Calculated properties

At the r²SCAN+rVV10 level, SrBaSiS4 (space group P2_1/m) shows a shear modulus G of 18.5 GPa, a modulus of elasticity of 47.8 GPa, a Poisson's ratio σ of 0.29, a density ρ of 3.55 g/cm³, a bulk modulus of 36.9 GPa and a universal anisotropy of 2.5. According to r²SCAN+rVV10, monoclinic WY2O6 has a shear modulus G of 81 GPa and a modulus of elasticity of 210 GPa. At the r²SCAN+rVV10 level, Al2Ge2O7 (space group C2/c) shows a shear modulus G of 67 GPa and a modulus of elasticity of 170 GPa. At the r²SCAN+rVV10 level, TiGeSe6 (space group C2/m) shows a shear modulus G of 18.1 GPa, a modulus of elasticity of 45.2 GPa, a Poisson's ratio σ of 0.25, a density ρ of 5.25 g/cm³, a bulk modulus of 25.3 GPa and a universal anisotropy of 2.4. According to r2SCAN, Sc7Cl12 (space group R3) has a shear modulus G of 23 GPa and a modulus of elasticity of 56 GPa. According to r2SCAN, YAgZnF6 (space group P-31c) has a shear modulus G of 13.3 GPa, a modulus of elasticity of 36.6 GPa, a Poisson's ratio σ of 0.37, a density ρ of 4.63 g/cm³, a bulk modulus of 37.4 GPa and a universal anisotropy of 1.6. In experiments on B (phase not stated), the shear modulus is 203 GPa and the Young's modulus is 380 GPa (fiber, along fiber axis). According to r²SCAN+rVV10, alpha-B (space group R-3m) has a shear modulus G of 211 GPa and a modulus of elasticity of 478 GPa. At the r2SCAN level, AlV4GeC2 (space group P-6m2) shows a shear modulus G of 129 GPa, a modulus of elasticity of 317 GPa, a Poisson's ratio σ of 0.23, a density ρ of 5.77 g/cm³, a bulk modulus of 193 GPa and a universal anisotropy of 0.23. At the r²SCAN+U level, VO2 (space group I4/m) shows a shear modulus G of 61 GPa and a modulus of elasticity of 162 GPa. According to r2SCAN, Mg2Ag3SbO6 (space group P3_112) has a shear modulus G of 41.4 GPa, a modulus of elasticity of 112 GPa, a Poisson's ratio σ of 0.35, a density ρ of 6.32 g/cm³, a bulk modulus of 116 GPa and a universal anisotropy of 7.0. According to r2SCAN, Mg6Ni16Si7 (space group Fm-3m) has a shear modulus G of 84.9 GPa, a modulus of elasticity of 218 GPa, a Poisson's ratio σ of 0.28, a density ρ of 6.05 g/cm³, a bulk modulus of 166 GPa and a universal anisotropy of 0.04. According to r2SCAN, LaMgIn4O8 (space group R3m) has a shear modulus G of 35.0 GPa, a modulus of elasticity of 96.8 GPa, a Poisson's ratio σ of 0.38, a density ρ of 6.27 g/cm³, a bulk modulus of 136 GPa and a universal anisotropy of 0.67. At the r²SCAN+rVV10 level, TlYO2 (space group R-3m) shows a shear modulus G of 44 GPa and a modulus of elasticity of 114 GPa. At the r2SCAN level, ZnCo2Si (space group Fm-3m) shows a shear modulus G of 101 GPa and a modulus of elasticity of 262 GPa. At the r2SCAN level, Ca4Ag2AuZn (space group R-3m) shows a shear modulus G of 15.4 GPa, a modulus of elasticity of 41.4 GPa, a Poisson's ratio σ of 0.34, a density ρ of 5.43 g/cm³, a bulk modulus of 43.3 GPa and a universal anisotropy of 0.02. At the r2SCAN level, GaZnAu5 (space group Cmcm) shows a shear modulus G of 21 GPa and a modulus of elasticity of 59 GPa.